| Compound | Space group | System | Method | Remark | Result |
|---|---|---|---|---|---|
| Ag6In | R-3 | - | r²SCAN | elastically unstable | elastic constant (C11) 140 GPa; elastic constant (C12) 75.7 GPa; elastic constant (C13) 61.6 GPa; elastic constant (C33) 157 GPa; elastic constant (C44) 13.4 GPa; elastic constant (C14) 13.4 GPa |
| Cu2AgPS4 | Pmn21, orthorhombic | - | r2SCAN+SOC | - | undoped conductivity over relaxation time (900 K) 0.00036 ×10¹⁸ per Ω m s |
| Lu(SeO3)F | P21/m | F on O's site, site 2e at 0.08 0.25 0.47, in the growth that favours it most | r2SCAN with HSE06 band edges | - | formation energy with Fermi level at valence band top (charge +1) -0.82 eV; formation energy with Fermi level at valence band top (charge 0) 1.42 eV; formation energy with Fermi level at valence band top (charge -1) 4.67 eV |
| copper beryllium tin telluride Cu2BeSnTe4 | I-4, tetragonal | - | r²SCAN | - | band gap's slope at 300 K (by thermal expansion) -0.02 meV/K; band gap's zero point shift (by thermal expansion) -6 meV; band gap's shift at 300 K (by thermal expansion) -8 meV |
| hafnium nickel silicide Hf2NiSi3 | Fmmm, orthorhombic | - | r²SCAN | - | permittivity at 633 nm (ε1) 10; permittivity at 633 nm (ε2) 21 |
| W(110) (Im-3m) with a hexagonal LaCu2(0001) overlayer | - | - | r2SCAN+rVV10 | - | work of separation 3.98 J/m²; shortest distance across 2.52 Å; contact potential -0.64 eV |
| tetragonal BaHfN2(001) with a cubic KTaO3(100) overlayer | - | - | r2SCAN+rVV10 | - | work of separation 0.532 J/m²; shortest distance across 2.65 Å; interface dipole 0.0243 eV |
| beta-Ga2O3 | C2/m | C on O's site next to Ti on Ga's site | r²SCAN | - | transition level above valence band (+3/+1) 1.04 eV; transition level above valence band (+1/-1) 2.33 eV |
| Sr4CoN3 | P-6m2 | - | r²SCAN | - | density 3.86 g/cm³; energy above competing phases 231 meV/atom; cohesive energy 3.74 eV/atom; states at Fermi level 0.21 per eV per atom |
| C6H8CoO4 | P2/c | - | r2SCAN+rVV10 | - | elastic constant (C46) 8.0 GPa |
| magnesium iridium boride Mg3Ir5B2 | P4/mbm, tetragonal | - | r²SCAN | elastically unstable | elastic constant (C11) 187 GPa; elastic constant (C12) 216 GPa; elastic constant (C13) 114 GPa; elastic constant (C33) 433 GPa; elastic constant (C44) 94.6 GPa; elastic constant (C66) 88.0 GPa |
| calcium gallium telluride CaGa2Te4 | I422, tetragonal | - | r2SCAN+rVV10 shifted to the HSE06 gap | - | calculated onset above band gap 1.32 eV; onset of direct absorption at 10 per μm 2.40 eV; direct absorption at 589 nm 1.3 per μm; efficiency of an ideal solar cell 0.5 μm thick by direct absorption 6.4 % |
| vanadium digermanide | P6222, hexagonal | - | r²SCAN | - | density of states within about 0.2 eV of the Fermi level 0.578 states/eV per atom |
| WMo3S6Se2 | Imm2 | at 0.5 GPa | r2SCAN+D3(BJ) | - | volume 18.4 Å³/atom |
| Sr2NiReO6 | I4/m | (001) surface, ending in half a plane of Sr2O2 over NiReO4 | r²SCAN | - | moment within spheres of topmost atoms (Ni) 1.18 μB; moment within spheres of topmost atoms (Re) 0.09 μB |
| Cs3Au2Br11 | P21/c | (010) surface, ending in Br over Cs, from the bulk band edges | HSE | - | surface ionization energy 6.75 eV |
| barium gold silicide BaAu3Si2 | C2/m, monoclinic | - | r²SCAN | - | wavelength (dip in reflectance) 420 nm; reflectance (dip in reflectance) 41 % |
| GdAl intermetallic | Pbcm, orthorhombic | - | r²SCAN | - | elastic constant (C11) 132 GPa; elastic constant (C12) 36.2 GPa; elastic constant (C13) 28.7 GPa; elastic constant (C22) 131 GPa; elastic constant (C23) 30.5 GPa; elastic constant (C33) 112 GPa |
| GaAuClBr3 | P1, triclinic | - | GGA-PBEsol | - | bulk modulus 3 GPa |
| iron(III) tantalate | Pbcn, orthorhombic | - | r2SCAN+U | - | highest phonon frequency 873 cm-1; mean phonon frequency 372 cm-1; Debye temperature of the mean phonon frequency 713 K; widest phonon gap 0 cm-1; zero point energy 69.1 meV/atom; isochoric specific heat at 298 K 0.375 J/(g K) |
| orthorhombic SrSn(001) deposited on tetragonal RbN3(100) | - | - | r2SCAN+rVV10 with HSE06 band edges | this method failed a lab check: a barrier's change between two metals on one substrate | electron barrier 1.94 eV; hole barrier 3.62 eV |
| Sr6IrCu intermetallic | C2/m, monoclinic | - | r2SCAN+rVV10 | - | exfoliation energy 41.0 meV/Å²; exfoliation energy 269 meV/atom; layer states at Fermi level 0.48 per eV per atom; layer work function 2.32 eV; layer thickness between outermost nuclei 3.95 Å |
| SbSeCl | C2/m, monoclinic | 2D sheet, 2 layers thick | rVV10 | - | cleavage energy 0.35 J/m2 |
| zirconium aluminum carbide Zr2AlC | P63/mmc, hexagonal | in the Ti2AlC lattice | HSE | - | calculated band gap 0.00 eV |